First-principles data

Compound  Space group  System  Theory  Lowest zone-centre optic mode frequency (negative when imaginary) [cm^-1]
tetragonal La₂Zn₂AsSbO₂  #99  +2.4% biaxial strain in the (001) plane  r²SCAN  44.19
scheelite-type ScVO₄  #88  -  r²SCAN  184.7
trigonal Ba₃Sc₂ZrO₉  #164  +3% biaxial strain in the (11-20) plane  r²SCAN  71.81
tetragonal MnCo₅P  #123  -  GGA-PBEsol  182.1
hexagonal LaPdGa  #187  -  MACE-MPA-0 (machine-learned potential)  88.10
tetragonal CaCo₂Si₂  #139  -  PET-OMat-S (machine-learned potential)  207.6
trigonal Se  #152  -  MACE-MPA-0+D3(BJ) (machine-learned potential)  84.13
rhombohedral CS₂  #167  at 2 GPa  rVV10  21.55